strontium magnesium silicide (Sr₅Mg₁₈Si₁₃) (space group #189)
functional: r2SCAN
energy above hull: 0.0 meV/atom
cohesive energy: 3.12 eV/atom
states at Fermi level: 0.06 per eV per atom
unenhanced Sommerfeld coefficient: 5.4 mJ/(mol K²)
density: 2.62 g/cm³

VTa (space group P4/nmm)
functional: PBEsol+DMFT
electronic heat capacity coefficient γ: 9.636 mJ/(mol K²)